First-principles data

formula & symmetry & system & method & ΔE$_{f}$ [eV atom⁻¹] & experiment \\
\hline
trigonal Sr$_{3}$Mn$_{2}$WO$_{9}$ & P$\bar{3}$m1 & - & r2SCAN meta-GGA & -2.8 & - \\
tetragonal Ti$_{2}$VPd & P4$_{2}$/mmc & - & r²SCAN+SOC & -0.3 & - \\
triclinic C$_{13}$H$_{20}$Br$_{2}$N$_{4}$Ni & P$\bar{1}$ & - & r²SCAN+rVV10 & -0.1 & - \\
La5Ni2Sn & I4/mcm & - & r2SCAN meta-GGA & -0.4 & - \\
rhombohedral Mg$_{2}$Pt$_{3}$Sb & R$\bar{3}$m & - & r2SCAN meta-GGA & -0.6 & - \\
monoclinic iron(III) titanate & Cc & - & r²SCAN+U & -2.3 & Fe2TiO5 (pseudobrookite, Cmcm): formation enthalpy -1753.5 kJ/mol (298 K) \\
MnSnCl4 & Pmn21 & - & r²SCAN+U+rVV10 & -1.3 & - \\
triclinic Ag$_{2}$LiAsTeSe$_{3}$ & P1 & - & r2SCAN meta-GGA & -0.3 & - \\
orthorhombic Sr$_{3}$In$_{2}$Bi$_{3}$ & Cmcm & - & r²SCAN+rVV10 & -0.7 & - \\
trigonal Ti$_{3}$C$_{2}$ & P$\bar{3}$m1 & NSP calculation & r2SCAN meta-GGA & -0.8 & - \\
TlI & Fm-3m & - & r²SCAN+rVV10 & -0.7 & TlI (Cmcm): formation enthalpy -123.8 kJ/mol (298 K) \\
CuAl0.25Fe0.75S2 & I-42d & random alloy & r2SCAN meta-GGA & -0.6 & - \\
monoclinic Sr$_{2}$GaBr & P2$_{1}$/m & - & r²SCAN+rVV10 & -1.2 & - \\
orthorhombic Ca$_{2}$Cu$_{4}$Ga$_{3}$ & Cmce & - & r2SCAN meta-GGA & -0.3 & - \\
trigonal Sr$_{2}$In$_{2}$S$_{5}$ & P$\bar{3}$m1 & - & r²SCAN+rVV10 & -1.5 & - \\
monoclinic phosphoric anhydride & C2/c & - & PBE0 & -2.0 & P4O10 (hexagonal, R3c): formation enthalpy -2984 kJ/mol (298.15 K, relative to white P) \\